First-principles data

LDA run on ordered SnS1.75Te0.25 [R3m] finished: unit cell volume (hexagonal axes, 36 atoms) = 853.2 Å³
PBEsol run on gadolinium cuprate [I4/mmm] finished: unit cell volume = 175.4 Å³, number of atoms in the cell = 14, volume per atom = 12.53 Å³
r²SCAN run on Y3ScIn4 [P4/mmm] finished: unit cell volume (Z = 1) = 203.3 Å³
r²SCAN run on RbCO3 [R-3c] finished: unit cell volume (hexagonal axes, Z = 6) = 604.7 Å³
r²SCAN run on V4Cr2C3S3 [C2/c] finished: unit cell volume = 551.5 Å³, number of atoms in the cell = 48, volume per atom = 11.49 Å³
r2SCAN+rVV10 run on AcSn2Br7 [P21] finished: unit cell volume = 635.2 Å³, number of formula units Z = 2
PBEsol run on Ti4ZnAlC2 [Amm2] finished: unit cell volume = 216.1 Å³, number of atoms in the cell = 16
LDA run on GaAl2B2As5 [Imm2] finished: unit cell volume (20 atoms) = 367.4 Å³
PBE run on AlBAs2 [P-4m2] finished: unit cell volume = 73.90 Å³, number of atoms in the cell = 4
PBE run on Sr3Ir4Zn8 [I4/mmm] finished: unit cell volume (30 atoms) = 607.5 Å³
HSEsol run on chalcopyrite silver indium diselenide finished: unit cell volume = 434.7 Å³, number of formula units Z = 4
SevenNet-l3i5 (machine-learned potential) run on Mg5Zr4 [I4/mmm] finished: unit cell volume (18 atoms) = 414.9 Å³, volume per atom = 23.05 Å³
r²SCAN run on CdSiSb2 [I-42d] finished: unit cell volume = 486.5 Å³, number of formula units Z = 4, volume per atom = 30.40 Å³
PBEsol run on AgScSiSe4 [I-4] finished: unit cell volume = 346.6 Å³, number of atoms in the cell = 14
r²SCAN run on Ca2PdSi [Amm2] finished: unit cell volume (Z = 2) = 198.2 Å³, volume per atom = 24.78 Å³
r2SCAN+rVV10 run on PdAu2Te4 [Imma] finished: unit cell volume (Z = 4) = 760.5 Å³